DFT results

MoTe2 on Sb2Te3 by r2SCAN+rVV10 => interlayer binding energy 16.41 meV/Å^2, interlayer distance 3.679 angstrom, interface dipole barrier -0.026 eV
2D heterostructure HfSeS/Mo0.5W0.5S2 by r2SCAN+rVV10 => interlayer binding energy 15.8 meV/Å^2, interlayer distance 3.35 angstrom, interface dipole barrier 0.0201 eV